We ran PBEsol with spin–orbit coupling on YPtAs [P6_3/mmc] and found that its critical temperature for superconductivity with Coulomb parameter μ* = 0.10 is 0.17 K and its critical temperature for superconductivity with Coulomb parameter μ* = 0.16 is 0.00 K.
We ran PBEsol with spin–orbit coupling on NaBi [P4/mmm] and found that its critical temperature for superconductivity with Coulomb parameter μ* = 0.10 is 0.68 K and its critical temperature for superconductivity with Coulomb parameter μ* = 0.16 is 0.17 K.